Calculated properties

DFT-r2SCAN predicts that Ge2 Sc1 Zr1 (Amm2) has a volume per atom of 18.9 A^3/atom.